First-principles data

At the r²SCAN level, Si20BC18N (Pmm2) shows a total magnetization per formula unit of 0.00 Bohr magnetons.

At the r²SCAN level, V3PdN (Cmcm) shows a total spin moment per formula unit of 0.00 μB.

According to r2SCAN+U, MnRhZrO5 (P21/c) (remark: the magnetic order is undecided) has a total spin moment per formula unit of 4.0 μB.

At the r²SCAN level, Ni2PdSe2 (I4/mmm) shows a magnetic moment of 0.00 μB/formula unit.

At the r2SCAN+U level, SrCrSi2O6 (P4/m) shows a total magnetic moment per formula unit of 0.00 μB.

At the r²SCAN level, Ti3Fe5P4 (Pm) shows a magnetic moment of 0.00 μB/formula unit.

At the r²SCAN level, epsilon-tetramanganese nitride shows a magnetic moment of 5.8 μB/formula unit.

According to HSE, BaAgTeF (P4/nmm) has a net moment per formula unit of 0.00 μB.

According to r2SCAN+rVV10, ZrNiGa (P-62m) has a total magnetic moment of 0.00 μB per formula unit.

At the WC level, NiPd (Pm-3m) (remark: another spin order may be lower) shows a net moment per formula unit of 1.01 μB.

At the r²SCAN level, YMg2ZnN3 (P63/mmc) shows a magnetic moment of 0.00 μB per formula unit.

According to HSE, RhCo4 (R-3m) (remark: another spin order may be lower) has a magnetic moment per formula unit of 8.75 μB.

At the r²SCAN level, Na2Sm3Hg2Tl2 (I4/mmm) (remark: 4f moments left out; the magnetic order is undecided) shows a total magnetic moment of 1.05 μB/formula unit.

At the r2SCAN+rVV10 level, CsZn5GaS7 (Pmn21) shows a total magnetic moment per formula unit of 0.00 μB.

At the r2SCAN+rVV10 level, YAlCO (P63mc) shows a magnetic moment of 0.00 μB per formula unit.

At the HSE level, BaTiPoO6 (P312) shows a net moment of 0.00 μB/formula unit.

According to r²SCAN, sodium gadolinium fluoride (NaGdF4) (P3) (remark: the magnetic order is undecided) has a magnetic moment per formula unit of 7.00 μB.

At the r²SCAN level, Y3ScP4 (R-3m) shows a magnetic moment of 0.00 μB/formula unit.

At the r²SCAN level, Li6TlTe (R-3m) shows a total magnetic moment of 0.00 μB per formula unit.

According to r2SCANh, In2Ga13SbO24 (P1) has a net magnetic moment of 0.00 μB/formula unit.

According to r²SCAN, Zr36Ni11SnN12 (Pmm2) has a magnetic moment of 0.00 μB/formula unit.

At the HSE level, LuCrO4 (I41/amd) shows a magnetic moment per formula unit of 1.00 μB.

According to revTPSS, La2NiIrSi2 (Imm2) has a magnetic moment per formula unit of 0.00 μB.

According to r²SCAN, Pd2IrSbTe2 (Pnma) has a magnetic moment of 0.00 μB/formula unit.